r2SCAN run on La₂CoPt₃Ge₄ (space group P4̄m2, tetragonal) finished: unit cell volume (10 atoms) = 190.7 Å³
r2SCAN+rVV10 run on Cs₂PbHg₂Te₄ (space group C2/m, monoclinic) finished: unit cell volume (18 atoms) = 685.4 Å³
PBE run on BaAg₃Ga₄ (space group P4/mmm, tetragonal) finished: unit cell volume = 182.9 Å³, number of atoms in the cell = 8
r2SCAN run on Cr₅Al₄Si (space group P4/mmm, tetragonal) finished: unit cell volume = 134.6 Å³, number of atoms in the cell = 10, volume per atom = 13.46 Å³